{"formula": "Ta₃W₅", "sg": "Im3̄m", "xc": "PET-OMAD-S (machine-learned potential)", "lowest optical phonon frequency at Γ (imaginary shown as negative) [cm⁻¹]": 131.8, "orientation-averaged linear thermal expansion coefficient α_L(300 K) [10⁻⁶/K]": 5.690, "Grüneisen coefficient at a temperature of 300 K": 1.756, "C_p at 300 K [J/(mol K)]": 192.88, "S(298.15 K) [J/(mol K)]": 281.04}
{"formula": "RbAg₂FeV₂O₈", "sg": "P3̄", "xc": "r2SCAN+U", "S_vib(50 K) [J/(mol K)]": 42, "S_vib(100 K) [J/(mol K)]": 119, "S_vib(200 K) [J/(mol K)]": 252, "S_vib(298 K) [J/(mol K)]": 353, "S_vib(600 K) [J/(mol K)]": 564, "S_vib(1000 K) [J/(mol K)]": 735}
{"formula": "BaHfZn₄", "sg": "P6/mmm", "xc": "r2SCAN", "energy above the convex hull [meV atom⁻¹]": 0.0, "atomisation energy per atom [eV per atom]": 2.64, "electronic density of states at the Fermi level N(E_F) [per eV per atom]": 0.55, "γ_bare [mJ/(mol K²)]": 7.80, "ρ [g/cm³]": 7.31, "heat of formation with spin-orbit effects included [eV per atom]": -0.261}
{"formula": "Sn₃VS₃Se₅", "sg": "P3m1", "xc": "PBEsol+DMFT", "linear specific heat coefficient γ [mJ/(mol K²)]": 26.59}
{"formula": "CsNpZrTe₅", "sg": "Pmma", "xc": "r2SCAN+rVV10", "energy above the convex hull [meV atom⁻¹]": 18, "atomisation energy per atom [eV per atom]": 4.15, "electronic density of states at the Fermi level N(E_F) [per eV per atom]": 0.43, "γ_bare [mJ/(mol K²)]": 8.08, "ρ [g/cm³]": 6.47, "heat of formation with spin-orbit effects included [eV per atom]": -1.110}
{"formula": "La2Rh2Ga", "sg": "C2/c", "xc": "r2SCAN", "energy above the convex hull [meV atom⁻¹]": 2, "atomisation energy per atom [eV per atom]": 5.17, "electronic density of states at the Fermi level N(E_F) [per eV per atom]": 0.45, "γ_bare [mJ/(mol K²)]": 5.30, "ρ [g/cm³]": 8.34}
{"formula": "(100) CoPt₈ surface", "sg": "I4/mmm", "case": "8.2 Å film", "xc": "PBEsol+DMFT", "linear specific heat coefficient γ [mJ/(mol K²)]": 90.45}
{"formula": "SmCo₂Ge₂", "sg": "I4/mmm", "xc": "r2SCAN", "energy above the convex hull [meV atom⁻¹]": 0.0, "electronic density of states at the Fermi level N(E_F) [per eV per atom]": 0.52, "γ_bare [mJ/(mol K²)]": 6.15, "ρ [g/cm³]": 8.44, "total magnetic moment μ_tot excluding 4f electrons [μB per formula unit]": 0.00}
{"formula": "Ca2Rh2Ag", "sg": "Immm", "xc": "PBEsol+DMFT", "linear specific heat coefficient γ [mJ/(mol K²)]": 15.425}
{"formula": "Ta₂V₃Cr", "sg": "R3̄m", "xc": "r2SCAN", "energy above the convex hull [meV atom⁻¹]": 0.0, "atomisation energy per atom [eV per atom]": 5.71, "electronic density of states at the Fermi level N(E_F) [per eV per atom]": 0.40, "γ_bare [mJ/(mol K²)]": 5.70, "ρ [g/cm³]": 10.74, "heat of formation with spin-orbit effects included [eV per atom]": -0.142}
{"formula": "NiIr₂", "sg": "P3̄m1", "xc": "PBEsol+DMFT", "linear specific heat coefficient γ [mJ/(mol K²)]": 10.224}
{"formula": "Pr₃WO₆(BO₃)", "sg": "P6₃", "xc": "r2SCAN", "S_vib(50 K) [J/(mol K)]": 21, "S_vib(100 K) [J/(mol K)]": 76, "S_vib(200 K) [J/(mol K)]": 186, "S_vib(298 K) [J/(mol K)]": 279, "S_vib(600 K) [J/(mol K)]": 480, "S_vib(1000 K) [J/(mol K)]": 647}